crystal	symmetry	case	method	remark	result
BaTl2O4	Cmcm	under uniaxial strain of +1% in the [001] direction	PET-OMAD-S (machine-learned potential)	-	elastic strain energy 0.452 meV atom⁻¹; uniaxial stress (tension positive) 0.919 GPa
Hf2Mn3Fe	R-3m	under uniaxial strain of +2% in the [0001] direction	HSEsol	doubtful	elastic strain energy 4.727 meV atom⁻¹; uniaxial stress (tension positive) 4.328 GPa
BaGa	R-3m	under uniaxial strain of +3% in the [11-20] direction	BEEF-vdW	-	elastic strain energy 3.610 meV atom⁻¹; uniaxial stress (tension positive) 0.908 GPa
hexagonal BaBr2	P-62m	under uniaxial strain of -1.5% in the [1-100] direction	DFT (PBEsol)	-	elastic strain energy 0.740 meV atom⁻¹; uniaxial stress (tension positive) -0.485 GPa
HgGaCl4	P-1	under uniaxial strain of -1.2% in the [100] direction	DFT-LDA	-	elastic strain energy 0.307 meV atom⁻¹; uniaxial stress (tension positive) -0.335 GPa
Ti2Ni	I4/mmm	+2.4% biaxial (001) strain at constant perpendicular cell length	PET-OMAD-S (machine-learned potential)	-	elastic strain energy 15.09 meV atom⁻¹; half-trace of the in-plane stress tensor (compression negative) 6.828 GPa
ordered In0.75Al0.25P0.5Sb0.5	P3m1	-1% (10-10) biaxial strain	PET-OMAD-S (machine-learned potential)	-	elastic strain energy 1.667 meV atom⁻¹; half-trace of the in-plane stress tensor (compression negative) -0.923 GPa
Na2Al2As3	P21/c	+2.4% (010) biaxial strain	DFT (PBEsol)	-	elastic strain energy 5.714 meV atom⁻¹; half-trace of the in-plane stress tensor (compression negative) 1.628 GPa
TiP2O6F2	P-3m1	-0.75% (0001) biaxial strain	SevenNet-l3i5+D3(BJ) (machine-learned potential)	-	elastic strain energy 1.048 meV atom⁻¹; half-trace of the in-plane stress tensor (compression negative) -1.720 GPa
SrCu2O2	I41/amd	+2.25% axial strain along [110] at fixed cross-section	rigid-ion Morse (force field)	doubtful: it relaxed to a cell whose proportions differ from the given one's by over 8%	elastic strain energy 1.542 meV atom⁻¹; uniaxial stress (tension positive) 1.585 GPa
rhombohedral Ca3SiO5	R3m	+1% uniaxial strain along [0001]	DFT (PBEsol)	-	elastic strain energy 0.590 meV atom⁻¹; uniaxial stress (tension positive) 1.400 GPa
ordered Al0.5In0.5P0.25As0.25Sb0.5	Cm	under uniaxial strain of -1.5% in the [100] direction	MACE-MPA-0 (machine-learned potential)	-	elastic strain energy 1.526 meV atom⁻¹; uniaxial stress (tension positive) -1.150 GPa
famatinite Cu3SbS4	I-42m	+2.4% (100) biaxial strain	HSE06 hybrid DFT	-	elastic strain energy 5.599 meV atom⁻¹; half-trace of the in-plane stress tensor (compression negative) 1.868 GPa
rock-salt TiC	Fm-3m	+1% axial strain along [110] at fixed cross-section	PET-OMAD-S (machine-learned potential)	-	elastic strain energy 1.393 meV atom⁻¹; uniaxial stress (tension positive) 4.512 GPa
Pb3CdSeTe3	Cm	+2% (001) biaxial strain	PET-OMat-S (machine-learned potential)	-	elastic strain energy 5.453 meV atom⁻¹; half-trace of the in-plane stress tensor (compression negative) 1.210 GPa
TiCoPtAl	F-43m	under uniaxial strain of +1.2% in the [001] direction	EAM (force field)	-	elastic strain energy -0.508 meV atom⁻¹; uniaxial stress (tension positive) -0.928 GPa
Mg2PdAl	P4/mmm	-3.6% axial strain along [100] at fixed cross-section	MACE-MPA-0 (machine-learned potential)	-	elastic strain energy 6.643 meV atom⁻¹; uniaxial stress (tension positive) -3.508 GPa
bromellite (BeO)	-	-1% (10-10) biaxial strain	Tersoff (force field)	-	elastic strain energy 2.435 meV atom⁻¹; half-trace of the in-plane stress tensor (compression negative) -5.357 GPa
Sr2IrH5	I4mm	under uniaxial strain of +3.6% in the [001] direction	r2SCAN meta-GGA	-	elastic strain energy 4.754 meV atom⁻¹; uniaxial stress (tension positive) 3.062 GPa
BN	P-6m2	under uniaxial strain of +1.5% in the [0001] direction	vdW-DF-cx	-	elastic strain energy 0.298 meV atom⁻¹; uniaxial stress (tension positive) 0.701 GPa
HfSeH2	R-3m	-1% (0001) biaxial strain	r2SCAN+rVV10	-	elastic strain energy 2.186 meV atom⁻¹; half-trace of the in-plane stress tensor (compression negative) -2.694 GPa
Mg2GeSe4	Fd-3m	-0.75% (001) biaxial strain	HSE06 hybrid DFT	-	elastic strain energy 0.567 meV atom⁻¹; half-trace of the in-plane stress tensor (compression negative) -0.560 GPa
Heusler TiCu2Al	-	under uniaxial strain of -3% in the [110] direction	EAM (force field)	-	elastic strain energy -5.673 meV atom⁻¹; uniaxial stress (tension positive) 2.030 GPa
TiFe2Al	P4/mmm	-1.5% (100) biaxial strain	PET-OMat-S (machine-learned potential)	-	elastic strain energy 5.511 meV atom⁻¹; half-trace of the in-plane stress tensor (compression negative) -4.876 GPa
ordered W0.5Mo0.5	Cmm2	+1% (001) biaxial strain	PET-OMat-S (machine-learned potential)	-	elastic strain energy 4.570 meV atom⁻¹; half-trace of the in-plane stress tensor (compression negative) 4.456 GPa
ZrGeO4	I41/a	+1.5% biaxial strain in the (001) plane, other dimensions held	r2SCAN meta-GGA	-	elastic strain energy 8.527 meV atom⁻¹; half-trace of the in-plane stress tensor (compression negative) 8.415 GPa
InBiTa2O8	P-1	-1.6% (001) biaxial strain	DFT (PBEsol)	-	elastic strain energy 5.000 meV atom⁻¹; half-trace of the in-plane stress tensor (compression negative) -3.985 GPa
stannite Cu2ZnGeS4	I-42m	+3% shear strain between [001] and [100]	PET-MAD-S 1.6 (machine-learned potential)	-	elastic strain energy 2.141 meV atom⁻¹; shearing stress 1.317 GPa
Pd2NiSn4	R-3m	+4.5% uniaxial strain along [1-100]	PET-OMat-S (machine-learned potential)	-	elastic strain energy 5.642 meV atom⁻¹; uniaxial stress (tension positive) 2.017 GPa
pyrite-type GeN2	Pa-3	-3% axial strain along [111] at fixed cross-section	PET-MAD-S 1.6 (machine-learned potential)	-	elastic strain energy 13.75 meV atom⁻¹; uniaxial stress (tension positive) -17.47 GPa
Nb2Sn3S10	C2/m	+1.5% shear deformation between [010] and [100]	r2SCAN+D3(BJ)	-	elastic strain energy -0.473 meV atom⁻¹; shearing stress 0.569 GPa
kesterite-type Cu2ZnSnS4	-	+1.6% (110) biaxial strain	DFT (PBEsol)	-	elastic strain energy 4.039 meV atom⁻¹; half-trace of the in-plane stress tensor (compression negative) 2.148 GPa